| Formula | Space group | Case | Functional | Remark | Result |
|---|---|---|---|---|---|
| SrAu2GeSe4 | I222 | - | r2SCAN+rVV10 | - | modulus of rigidity 9.9 GPa; modulus of elasticity 26.9 GPa |
| LaAuGe | P63mc | -1.5% biaxial strain in the (0001) plane | PBEsol | doubtful | N(E) within ~0.2 eV of E_F 0.274 states/eV per atom |
| Br2FNb | C2/m | - | r2SCAN+rVV10 | - | V/N 23.6 A^3/atom |
| CdZnGe2O6 | C2/c | - | r²SCAN | - | conduction-band density of states effective mass 0.29 m₀; smallest principal value of the conduction-band effective mass tensor 0.27 m₀; effective electron mass m_n* in the direction of largest mass 0.31 m₀; interband spacing to the next-higher band at the electron band edge 3.30 eV; hole density-of-states effective mass 7.13 m₀; smallest principal effective mass of holes 2.40 m₀ |